Simulation summary

Formula	Symmetry	Functional	Reflectance at a wavelength of 450 nm [%]	Reflectance at a wavelength of 550 nm [%]	Reflectance at a wavelength of 633 nm [%]	Reflectance at a wavelength of 650 nm [%]
Sr2MgGa3	Fmmm	DFT (r2SCAN)	46	53	62	63
NiThI	C2/m, #12	r²SCAN+rVV10	32	35	31	30
Sc2CuAl8	P4/mmm, #123	DFT (r2SCAN)	60	58	53	53
SrCu4As3	P4/mmm, #123	DFT (r2SCAN)	43	44	37	36
TiMn2Al5	I4/mmm, #139	DFT (r2SCAN)	52	56	56	56
La2ScRh3As4	P-4m2, #115	DFT (r2SCAN)	42	41	40	41
LaPdPb	P-62m, #189	DFT (r2SCAN)	44	51	53	55
La3Ni2PtZn3	P-62m, #189	DFT (r2SCAN)	55	54	55	57
Sc2Au8Al	Immm, #71	DFT (r2SCAN)	55	60	61	60
Y3Mg3Pd2Pt	P-62m	DFT (r2SCAN)	47	60	61	62
Ba2AgBi3	Pmm2, #25	r²SCAN+rVV10	45	46	44	42
La2MgZn4In3	P-4m2, #115	DFT (r2SCAN)	55	55	56	56
Nb3Zn	Pm-3m	DFT (r2SCAN)	62	56	55	55
Sr2Al3Si	Pmm2, #25	DFT (r2SCAN)	41	46	45	43
YbCo2Si2	I4/mmm, #139	DFT (r2SCAN)	41	44	54	55
ScVMn4	R3m	DFT (r2SCAN)	52	57	57	56
TaSb2	C2/m, #12	DFT (r2SCAN)	50	49	48	48
Ti2Pt4Cu3	C2/m, #12	DFT (r2SCAN)	56	56	58	58
ordered CaIn2.5Ga0.5	I4/mmm, #139	DFT (r2SCAN)	83	83	84	84
Ta3Ni4	I4/mmm	DFT (r2SCAN)	55	57	53	53
Mg2Ag7Sn2	C2/m	DFT (r2SCAN)	67	64	68	68
ZrTi2	Cmcm, #63	DFT (r2SCAN)	60	63	62	63
NiAl2	I4/mmm, #139	DFT (r2SCAN)	35	50	52	54
Ca3In3SnBi2	P-62m, #189	r²SCAN+rVV10	59	51	46	46